Calculated properties

monoclinic SnGe3Si2N8 (Pm) by PBE → volume of the unit cell 176.8 Å³, number of formula units Z 1
trigonal RbInSiO4 (P31c) by r²SCAN → cell volume 240.8 Å³, number of formula units Z 2, volume per atom 17.20 Å³
tetragonal Np2SnGe2 (P4/mbm) by r²SCAN → cell volume V 237.2 Å³, number of formula units Z 2
trigonal CaMn2P2 (P-3m1) by TPSS (remark: doubtful) → conventional cell volume (5 atoms) 83.93 Å³
cubic LaAg5 (F-43m) by BEEF-vdW → volume of the conventional unit cell (24 atoms) 521.7 Å³, volume per atom 21.74 Å³
monoclinic Mg4CuAu2Ge (C2/m) by PET-OMat-S (machine-learned potential) → volume of the conventional unit cell 567.0 Å³, number of formula units Z 4
orthorhombic Hf2PbGeO8 (Cmmm) by r²SCAN → unit-cell volume 289.1 Å³, number of atoms in the cell 24
rhombohedral PaSc3Ir3PtSb3Te (R3m) by r²SCAN → unit cell volume (hexagonal axes) 790.9 Å³, number of formula units Z 3
Ga2Cu (P-3m1) by SevenNet-0 (machine-learned potential) → volume of the unit cell 46.47 Å³, number of atoms in the cell 3, volume per atom 15.49 Å³
orthorhombic Mn2Rh2S5 (Cmcm) by r2SCAN+rVV10 → unit cell volume 593.3 Å³, number of atoms in the cell 36
Ba2Sr5Ca5 (C2/m) by r²SCAN → unit-cell volume 1255 Å³, number of atoms in the cell 24
hexagonal RbSrSb (P63/mmc) by LDA → unit cell volume 204.7 Å³, number of atoms in the cell 6
cubic ZrCo7 (Fm-3m) by r²SCAN → unit cell volume 387.2 Å³, number of atoms in the cell 32, volume per atom 12.10 Å³
tetragonal Cs2SCl4 (I4/mmm) by r2SCAN+rVV10 → unit-cell volume 500.2 Å³, number of atoms in the cell 14, volume per atom 35.73 Å³
gamma-Si3N4 (Fd-3m) by HSE06 → unit cell volume (56 atoms) 457.9 Å³
ScB2N3 (Cmc21) by SevenNet-l3i5 (machine-learned potential) → unit cell volume (Z = 4) 188.9 Å³, volume per atom 7.872 Å³
Ti4VAl3 (Pmma) by r²SCAN → volume of the unit cell 259.0 Å³, number of atoms in the cell 16, volume per atom 16.19 Å³
orthorhombic YMnGe (Pnma) by r²SCAN → cell volume V (12 atoms) 239.6 Å³, volume per atom 19.97 Å³
trigonal ordered TaW0.5Mo0.5P2 (P3m1) by PBEsol → unit cell volume (8 atoms) 118.7 Å³
PtAl7 (Fm-3m) by r2SCAN+SOC → volume of the conventional unit cell (32 atoms) 489.4 Å³
TiMoN (I-4m2) by PET-OMAD-S (machine-learned potential) → unit cell volume (12 atoms) 140.1 Å³, volume per atom 11.67 Å³
löllingite (iron diarsenide) by PBEsol → volume of the conventional unit cell 88.22 Å³, number of atoms in the cell 6
orthorhombic Rb2CaBrClI2 (Immm) by r²SCAN → unit cell volume 565.3 Å³, number of atoms in the cell 14, volume per atom 40.38 Å³
tetragonal FeCo2Ni (P4mm) by SevenNet-0 (machine-learned potential) → unit cell volume 43.26 Å³, number of formula units Z 1, volume per atom 10.81 Å³